DFT results

Task: estimate the r²SCAN result for orthorhombic BeZnSe2 in Pmn2_1.
Answer: crystal density 4.867 g/cm^3, average nearest-neighbor distance 2.281 Å, length of lattice vector a 3.817 Å, b 7.678 Å, c lattice constant 5.410 Å and average distance from the Be site to its 4 nearest neighbors 2.262 Å

Q: What does r2SCAN+rVV10 give for YTe2 in P4/nmm?
A: The theoretical band gap is 0.00 eV.

Task: estimate the r2SCAN+U+rVV10 result for trigonal RbBiMnI6 in P312.
Answer: Mn-projected spin moment magnitude from a calculation with spin-orbit coupling 4.63 Bohr magnetons

Q: What does r²SCAN give for rhombohedral YAu3F12 in R-3c?
A: The E_hull is 3 meV atom⁻¹, the cohesive energy is 3.56 eV/atom, the crystal density is 6.19 g/cm^3 and the formation enthalpy with spin-orbit coupling is -2.020 eV/atom.

Task: estimate the r²SCAN result for Suzuki-type Li6MgCl8.
Answer: electron DOS mass mde 0.43 m₀, effective density of states for electrons at T = 300 K 7.2e+18 cm⁻³, energy distance from the lowest conduction band to the next 0.54 eV, hole effective mass mp* 2.2 m₀, DOS effective mass m*_DOS (holes) 11 m₀ and Nv at 300 K 8.9e+20 cm⁻³

Task: estimate the r2SCAN+rVV10 result for triclinic CsTlOs2O8 in P-1.
Answer: minimum osmium–oxygen bond distance d_min 1.74 Å, minimum thallium–oxygen bond distance d_min 2.68 Å and minimum cesium–oxygen bond distance d_min 3.02 Å

Task: estimate the r2SCAN+rVV10 result for the (110) surface of borcarite (Ca4Mg[B4O6(OH)6](CO3)2) (O termination above H).
Answer: energy of filled surface states above the top of the valence band 0.59 eV, depth of empty surface states below the conduction band minimum 0.48 eV and tensile surface stress τ averaged over in-plane directions 0.5 N/m

Task: estimate the r²SCAN result for rhombohedral Be2CdZn2Te5 in R3m.
Answer: average electron effective mass 0.15 m₀

Task: estimate the r2SCAN+U result for triclinic AgCr(PO4)2 in P-1.
Answer: stiffness matrix element C45 -7.0 GPa, stiffness matrix element C46 -14.1 GPa and stiffness matrix element C56 5.8 GPa

Task: estimate the MACE-MPA-0 (machine-learned potential) result for Ti6In2O in P-3m1.
Answer: frequency of the lowest Γ-point optical mode (negative values denote imaginary frequencies) 90.16 1/cm

Task: estimate the r²SCAN result for trigonal BaLaNi2P2 in P-3m1.
Answer: electron occupation of the 5p subshell per barium atom 6.0, normalized first moment of the occupied Ba 5p projected density of states about EF -13.57 eV, electron occupation of the 5d subshell per lanthanum atom 2.2, electron occupation of the 4f subshell per lanthanum atom 0.2, normalized first moment of the occupied La 4f projected density of states about EF -1.78 eV and electron occupation of the 3d subshell per nickel atom 8.9

Q: What does r²SCAN give for monoclinic Sr2Zn3Si in Cm?
A: The K0 is 46 GPa.

Task: estimate the r²SCAN result for the (111) surface of MgRuAl2 in Fm-3m.
Answer: WF 3.45 eV

Q: What does r²SCAN give for hexagonal CeCuSn in P6_3mc?
A: The N_5d(EF) of Ce in states/(eV·Ce atom) is 0.058, the N_4f(EF) of Ce in states/(eV·Ce atom) is 0.035, the N_3d(EF) of Cu in states/(eV·Cu atom) is 0.010, the N_5s(EF) of Sn in states/(eV·Sn atom) is 0.00 and the N_5p(EF) of Sn in states/(eV·Sn atom) is 0.027.

Task: estimate the GGA-PBEsol result for orthorhombic Pr3RuGe2 in Pnma (remark: 4f levels left out).
Answer: theoretical band gap 0.00 eV

Task: estimate the HSE06 result for a manganese-on-tin substitution in ilmenite MgSnO3.
Answer: E(+/0) - E_VBM 0.35 eV, E_CBM - E(+/0) 4.16 eV, E(0/-) - E_VBM 3.16 eV, E_CBM - E(0/-) 1.35 eV, E(-/2-) - E_VBM 4.14 eV and E_CBM - E(-/2-) 0.38 eV

Task: estimate the r²SCAN result for rhombohedral La3Ni8In in R3m.
Answer: stiffness matrix element C11 167 GPa, stiffness matrix element C12 96.3 GPa, stiffness matrix element C13 86.2 GPa, stiffness matrix element C33 177 GPa, stiffness matrix element C44 31.8 GPa and stiffness matrix element C14 -7.3 GPa

Q: What does GGA-PBEsol give for a (001)-oriented film of Sc2GaSn3 (around 8 Å in thickness, indices relative to the ordered structure's axes, outermost Sn exchanged for Al)?
A: The average nearest-neighbor distance is 2.919 Å, the thickness d from the bottommost to the topmost atom is 4.463 Å and the distance from a substituent to the closest unsubstituted atom of the slab is 2.919 Å.

Task: estimate the r²SCAN result for orthorhombic Ba2HfO4 in Pbam.
Answer: B/G ratio 2.39, speed of sound (longitudinal) 4.77 km/s, vt 2.47 km/s, Debye velocity 2.77 km/s, Debye temperature (ΘD) 322 K and minimum lattice thermal conductivity κ_min 0.82 W/m-K

Task: estimate the r2SCAN+rVV10 result for hexagonal Tl3OCl in P6_3/mmc.
Answer: mean atomic volume 25.4 Å3/atom

Task: estimate the DD-RSH-CAM result for Si on Ga's site in luzonite-type InGa3P4 in P-43m.
Answer: E(+/0) - E_VBM 2.13 eV and E_CBM - E(+/0) 0.02 eV

Task: estimate the HSE06 with spin–orbit coupling result for mobile holes (h⁺) in monoclinic K(HF)(H2PO4) in P2_1/c (remark: The holes are so heavy that they may hop rather than move in bands, which the calculation assumes).
Answer: 900 K Seebeck coefficient when doped to 1e+18 carriers per cubic centimeter 815 μV/K, 900 K Seebeck coefficient when doped to 1e+19 carriers per cubic centimeter 617 μV/K, 900 K Seebeck coefficient when doped to 1e+20 carriers per cubic centimeter 418 μV/K and 900 K Seebeck coefficient when doped to 1e+21 carriers per cubic centimeter 220 μV/K

Q: What does r²SCAN give for Nd5Ni2Sb in I4/mcm?
A: The mean atomic volume is 26.7 Å3/atom.

Task: estimate the r2SCAN with HSE06 band edges result for a manganese-on-platinum substitution in orthorhombic PtF4 in Fdd2.
Answer: E(0/-) - E_VBM 2.86 eV